DFT results

C7H11NO7 (space group P2_1) was studied in r²SCAN+rVV10 shifted to the HSE06 gap, where its refractive index n along [010] at λ = 589 nm equals 1.50, its refractive index at 589 nm for light polarized at 35° to a equals 1.66 and its refractive index at 41° from [001] at a wavelength of 589 nm equals 1.81.
The N_Se defect in Na1 Se2 Sm1 (space group R-3m) was studied in r²SCAN+rVV10 with HSE06 band edges (remark: 4f levels left out), where its charge-state transition level (0/−) referenced to the VBM equals 0.38 eV and its charge-state transition level (0/−) under the CBM equals 2.17 eV.
Cr2 Ni1 Pd1 Pt4 (space group I4/mmm) was studied in SevenNet-l3i5 (machine-learned potential), where its polycrystalline shear modulus in the Voigt-Reuss-Hill approximation equals 87.48 GPa, its Young's modulus (Voigt–Reuss–Hill average) equals 230.8 GPa, its highest zone-center phonon frequency of the computed cell equals 244.8 1/cm, its energy relative to the composition-weighted average of CrPt2Ni and CrPt2Pd in their P4/mmm forms equals 18.42 meV per atom, its Poisson's ratio (Hill) equals 0.319 and its polycrystalline longitudinal sound velocity equals 4.658 km/s.
Pt2In3 (space group P3m1) was studied in r²SCAN, where its enthalpy of formation equals -0.57 eV atom⁻¹.
The F_O defect in Bi2 Ge3 O9 (space group P6_3/m) (most favourable growth environment for this defect, position 12i, (x, y, z) = (0.08, 0.65, 0.6)) was studied in r²SCAN with HSE06 band edges, where its defect formation enthalpy with the Fermi energy at midgap equals 0.49 eV.
AgCuF6 (space group R-3) (at 300 K) was studied in r²SCAN, where its cubic-to-harmonic force ratio in percent at classical thermal displacements equals 20, its percent of heat-carrying phonon scattering due to four-phonon processes equals 8 and its 100 × κ_C/(κ_P + κ_C) equals 3.
Within DD-RSH-CAM, the Nb_Zr defect in O8 Ti1 Zr3 (space group I-42m) (Wyck. 4d, x/a = 0, y/b = 0.5, z/c = 0.25) (remark: further charges may be stable) is found to have a charge-state transition level (+/0) referenced to the VBM of 4.21 eV and a charge-state transition level (+/0) under the CBM of 1.93 eV.
Mn1 Ni3 S4 (space group P-43m) was studied in r²SCAN, where its average vibrational frequency of the nickel atoms equals 181 1/cm, its average vibrational frequency of the manganese atoms equals 290 1/cm and its average vibrational frequency of the sulfur atoms equals 280 1/cm.